First-principles data

DFT-HSE06 predicts that monoclinic CoSrSeO₆ in #5 has a sizes of the largest moments within atomic spheres (Co) of 0.90 μB.